Simulation summary

Task: estimate the DFT (r2SCAN) result for Hf2MnFe3 (P63/mmc).
Answer: Hf-site μ_spin magnitude (incl. SOC) 0.64 μB, Mn-site μ_spin magnitude (incl. SOC) 2.75 μB, Fe-site μ_spin magnitude (incl. SOC) 2.37 μB and net μ_spin (SOC) 7.21 μB per formula unit

Q: What does r2SCAN+U+rVV10 give for AuVI6 (C2/m)?
A: The V-site μ_spin magnitude (incl. SOC) is 2.05 μB.

Q: What does DFT (r2SCAN) give for MnIr5 (P2/m)?
A: The Mn-site μ_spin magnitude (incl. SOC) is 3.55 μB.

Task: estimate the DFT (r2SCAN) result for TlAg2CuF8 (I-4).
Answer: Cu-site μ_spin magnitude (incl. SOC) 0.75 μB and net μ_spin (SOC) 1.96 μB per formula unit

Q: What does DFT (r2SCAN) give for GdNpO4 (P4/mmm)?
A: The Gd-site μ_spin magnitude (incl. SOC) is 6.84 μB, the Np-site μ_spin magnitude (incl. SOC) is 1.81 μB and the net μ_spin (SOC) is 8.85 μB per formula unit.

Q: What does DFT (r2SCAN) give for Li4PbCrO6 (C2)?
A: The Cr-site μ_spin magnitude (incl. SOC) is 1.62 μB.

Task: estimate the DFT (r2SCAN) result for Pa3UO8 (R-3m).
Answer: Pa-site μ_spin magnitude (incl. SOC) 0.38 μB, U-site μ_spin magnitude (incl. SOC) 1.98 μB and net μ_spin (SOC) 3.99 μB per formula unit

Q: What does r2SCAN+U give for LuWO4 (P2/c)?
A: The W-site μ_spin magnitude (incl. SOC) is 0.38 μB.